Simulation summary

We ran DFT (r2SCAN) on YAg<sub>3</sub> (space group #223) and found that its electrons per atom (filled shells, Y 4d) is 2.4, its band centre from the Fermi level (filled shells, Y 4d) is -2.54 eV, its electrons per atom (filled shells, Ag 4d) is 9.8 and its band centre from the Fermi level (filled shells, Ag 4d) is -5.36 eV. When CaBi (space group #194) ((0001)-plane biaxial strain: -1.6%) is calculated with DFT (LDA) (remark: doubtful), the energy relative to the unstrained cell is 5.303 meV/atom. We ran r2SCAN+rVV10 on La<sub>7</sub>SiBi<sub>2</sub>N<sub>2</sub> (space group #139) and found that its mean interband ε2 from 800 to 2500 nm is 18. When HfRuSi (space group P-6m2) is calculated with AM05, the volume is 15.6 Å³ per atom. We ran DFT (r2SCAN) on Sr2AuIn2 (space group Amm2) and found that its states at the Fermi level per eV per atom of its element (Sr 4d) is 0.37, its states at the Fermi level per eV per atom of its element (Au 5d) is 0.061, its states at the Fermi level per eV per atom of its element (In 5s) is 0.030 and its states at the Fermi level per eV per atom of its element (In 5p) is 0.62. When La2Ni3AgSn4 (space group P-4m2) is calculated with DFT (r2SCAN), the electrons per atom (filled shells, La 5d) is 2.2, the band centre from the Fermi level (filled shells, La 5d) is -2.28 eV, the electrons per atom (filled shells, La 4f) is 0.2, the band centre from the Fermi level (filled shells, La 4f) is -1.54 eV, the electrons per atom (filled shells, Ni 3d) is 8.9 and the band centre from the Fermi level (filled shells, Ni 3d) is -1.68 eV. We ran DFT (r2SCAN) on InGaV<sub>2</sub>O<sub>8</sub> (space group #3) (superlattice period 1 + 1) and found that its density is 5.531 g/cm³, its mean distance to the nearest neighbour is 1.826 Å, its lattice constant a is 4.591 Å, its lattice constant b is 5.575 Å, its lattice constant c is 4.862 Å and its β of the conventional cell is 91.24 °. When Zr<sub>2</sub>Co<sub>2</sub>Ir (space group #71) is calculated with DFT (r2SCAN), the field gradient Vzz (Zr) is -4.65 ×10²¹ V/m², the field gradient's asymmetry (Zr) is 0.39, the quadrupole coupling size (Zr) is 19.8 MHz, the highest NQR line (Zr) is 5.77 MHz and the field gradient Vzz (Co) is 2.33 ×10²¹ V/m². When Sc6Ag2CO (space group Fm-3m) is calculated with DFT (r2SCAN), the reflectance (450 nm) is 41 %, the reflectance (550 nm) is 45 %, the reflectance (633 nm) is 41 % and the reflectance (650 nm) is 43 %. When CeGdAl<sub>2</sub>O<sub>6</sub> (space group #44) is calculated with r2SCAN+U, the energy above hull is 11 meV/atom and the density is 7.04 g/cm³. We ran r2SCAN with HSE06 band edges on Rb vacancy in RbIn5S8 (space group C2/m) (in the growth that favours it most) (remark: further charges may be stable) and found that its formation energy with Fermi level in mid gap is 0.36 eV. We ran DFT (r2SCAN) on La<sub>2</sub>Cr<sub>2</sub>C<sub>3</sub> (space group #12) and found that its shear modulus is 52.3 GPa, its Young's modulus is 137 GPa, its Poisson ratio is 0.31, its density is 6.51 g/cm³, its hydrostatic bulk modulus is 122 GPa and its universal anisotropy index is 0.73. We ran GW (G₀W₀@HSE06) on monoclinic LaScTa2O8 (space group No. 5) and found that its computed band gap is 5.93 eV. We ran a dielectric-dependent hybrid+SOC on the β-Al<sub>0.25</sub>In<sub>0.25</sub>Ga<sub>1.5</sub>O<sub>3</sub>/β-Ga<sub>1.75</sub>In<sub>0.25</sub>O<sub>3</sub> interface on β-Ga<sub>2</sub>O<sub>3</sub>(010) (remark: this method failed a lab check: barrier for holes) and found that its hole barrier from the first layer into the second is 0.047 eV. When KNa<sub>2</sub>In<sub>3</sub>Cl<sub>6</sub> (space group #12) is calculated with r2SCAN+rVV10 shifted to the HSE06 gap, the onset of direct absorption at 1 per μm is 3.53 eV, the computed onset above band gap is 0.14 eV, the onset of direct absorption at 10 per μm is 3.80 eV, the direct absorption at 589 nm is 0.00 per μm and the efficiency of an ideal solar cell 0.5 μm thick by direct absorption is 1.0 %. When CaGe4O9 (space group C2) (-1% biaxial strain in the (010) plane) is calculated with MACE-MPA-0 (machine-learned potential), the energy relative to the unstrained cell is 1.666 meV/atom and the mean in-plane stress, positive in tension is -2.130 GPa.